With DFT (PBEsol), we obtain for rhombohedral RhPt (R3̄m) a volume of the conventional unit cell (hexagonal axes) of 85.62 Å³, a number of formula units Z of 3 and a volume per atom of 14.27 Å³.